BaZrSi2O7 in P21/c, at 600 K | r2SCAN | a-axis lattice thermal conductivity: 2.0 W m-1 K-1 | lattice thermal conductivity κ_l in the b direction: 1.7 W m-1 K-1 | LTC along the c-axis: 2.0 W m-1 K-1
GeSi7 in Cm, (001) biaxial strain, ε = -1.6% | HLE17 | calculated E_gap: 1.33 eV
SrSiF6 (strontium hexafluorosilicate) in R-3m, T = 300 K | r2SCAN | constant-volume heat capacity: 2.72 MJ/(m³ K) | cubic force at classical thermal amplitudes (% of harmonic): 13
GaBi (gallium bismuthide) in P21/m | r2SCAN+rVV10 | σ_abs/V for a small spherical nanoparticle in water at λ = 400–700 nm: 6.5 μm²/μm³ | σ_abs/V for a small spherical nanoparticle in water at λ = 700–1350 nm: 1.4 μm²/μm³
VSbO2 in C2/m | r2SCAN+U | unscreened free-carrier plasma energy ħω_p: 6.33 eV | smallest principal value of unscreened ħω_p: 1.36 eV | lowest bulk plasmon energy: 10.80 eV | localised surface plasmon Q factor (−ε_1/ε_2) for 633 nm light: 1.9 | α_s (opaque sample): 36 %
CuZn2AlTe4 in I-42m | r2SCAN and r2SCAN+rVV10 | maximum polar-mode LO frequency ω_LO: 320 1/cm
Ag3Ga3SiSe8 in P-4 | r2SCAN+rVV10 | elastic modulus c11: 69.9 GPa | elastic modulus c12: 38.2 GPa | elastic modulus c13: 44.2 GPa | elastic modulus c33: 59.1 GPa | elastic modulus c44: 20.1 GPa | elastic modulus c66: 22.8 GPa
LiAlGe in F-43m | r2SCAN | square of the largest thickness-shear coupling factor k: 2.8 % | highest transverse thin-film piezoelectric coefficient e_31,f: 0.52 C/m2 | maximum thin-film energy harvesting figure of merit: 1.8 GPa
CaIr2O6 in P-31m | r2SCAN shifted to the HSE06 gap | calculated optical absorption onset relative to E_g: 0.03 eV | direct absorption edge (α = 10 μm⁻¹): 1.50 eV | direct-transition absorption coefficient α(589 nm): 53 per μm | theoretical maximum power conversion efficiency of a 0.5 μm thick solar cell from direct absorption: 31.4 %
Ca2TeSe in R-3m | r2SCAN+SOC | valence-band spin splitting: 0.00 meV | α (VB spin splitting): 0.00 eV Å | conduction-band spin splitting Δ_c: 0.00 meV | linear spin-splitting coefficient of the conduction band: 0.00 eV Å
Ti3MoGe2 in P-3m1 | WC | density of states within about 0.2 eV of the Fermi energy: 0.743 states/eV per atom
Cr3PdN in P-4m2, neutral vacant chromium site, 2g position, fractional coordinates 0, 0.5, 0.47, Cr-rich chemical potential | r2SCAN | E_f: 1.75 eV
CdScPdNi in F-43m | HSE06 | calculated E_gap: 0.00 eV
FePd8 in I4/mmm | r2SCAN | DOS at the Fermi level: 0.76 per eV per atom
Sr2Pd3Zn2 in C2/m | r2SCAN | unscreened free-carrier plasma energy ħω_p: 4.67 eV | smallest principal value of unscreened ħω_p: 3.53 eV | lowest bulk plasmon energy: 6.64 eV | localised surface plasmon Q factor (−ε_1/ε_2) for 633 nm light: 0.44 | α_s (opaque sample): 39 % | T_vis of a 10 nm film: 44 %
La2Pd2Si in C2/c | r2SCAN | spectral reflectance R(λ) at 450 nm: 44 % | spectral reflectance R(λ) at 550 nm: 53 % | spectral reflectance R(λ) at 633 nm: 54 % | spectral reflectance R(λ) at 650 nm: 54 %
ZrPd15Bi4 in P4/mmm | r2SCAN | unscreened free-carrier plasma energy ħω_p: 3.19 eV | smallest principal value of unscreened ħω_p: 2.50 eV | localised surface plasmon Q factor (−ε_1/ε_2) for 633 nm light: 0.10 | α_s (opaque sample): 40 % | T_vis of a 10 nm film: 16 % | spectral width of the hyperbolic regime: 0.00 eV
Y2PdGe in Amm2 | r2SCAN | reflectance dip wavelength: 670 nm | dip reflectance: 45 %
Na3NdAc2Se6 in C2/m | r2SCAN+rVV10 | valence-band separation E_v1 − E_v2: 0.05 eV
Ti5Ni4Ir in P4/mmm | r2SCAN | N(E_F) with SOC: 0.78 per eV per atom | cohesive energy with SOC: 5.25 eV atom⁻¹
Ca4N2HI in R-3m | PBEsol | K_0: 55 GPa
Li3FeAl2O6 in C2/m | r2SCAN+U shifted to the HSE06 gap | index of refraction at 589 nm for light polarized perpendicular to the ab-plane: 1.78 | refractive index n along [100] at λ = 589 nm: 1.88 | refractive index along the b axis at 589 nm: 1.88
RaGaAtO6 in P312 | HSE06 | calculated E_gap: 2.58 eV
Al2S3 (aluminum sulfide) in Cc | r2SCAN | avg. Bader charge (Al): 2.35 e | avg. Bader charge (S): -1.56 e